Simulation summary

## hexagonal palladium silicide
revTPSS results
magnetic moment: 0.00 μB per formula unit

## Sb3Te2S (P-3m1, trigonal)
vdW-DF3-opt2 results
magnetic moment: 0.00 μB per formula unit

## Ca2ZnWO6 (R3, rhombohedral)
hybrid DFT (HSE06) results
magnetic moment: 0.00 μB per formula unit

## SrMgZnN2 (P3m1, trigonal)
DFT (r2SCAN) results
magnetic moment: 0.00 μB per formula unit

## FeGeP2 (I-42d, tetragonal)
DFT (r2SCAN) results
magnetic moment: 0.00 μB per formula unit

## VTe2 (P63mc)
r2SCAN+rVV10 results
remark: another spin order may be lower
magnetic moment: 1.30 μB per formula unit

## CoInPd4 (Pm)
DFT (LDA) results
remark: another spin order may be lower
magnetic moment: 2.24 μB per formula unit

## GdCoAl4 (Cmcm, orthorhombic)
DFT (r2SCAN) results
magnetic moment: 0.00 μB per formula unit

## KCo2Te2 (Cmmm)
DFT (r2SCAN) results
magnetic moment: 0.00 μB per formula unit

## Fe4AlGe (P3m1, trigonal)
DFT (r2SCAN) results
magnetic moment: 5.80 μB per formula unit

## CoPdNi (P-3m1, trigonal)
LDA (VWN) results
remark: another spin order may be lower
magnetic moment: 2.66 μB per formula unit

## Lu2W3Os (R-3m)
DFT (r2SCAN) results
magnetic moment: 0.00 μB per formula unit

## ZnTaN2 (R3m, rhombohedral)
DFT (r2SCAN) results
magnetic moment: 0.00 μB per formula unit

## Ag2CdGeTe4 (I-4)
r2SCAN+rVV10 results
magnetic moment: 0.00 μB per formula unit

## BaPbSeBrF (P4/nmm, tetragonal)
optB86b-vdW results
magnetic moment: 0.00 μB per formula unit

## CsCl-type cobalt monosilicide
r2SCAN+SOC results
magnetic moment: 0.92 μB per formula unit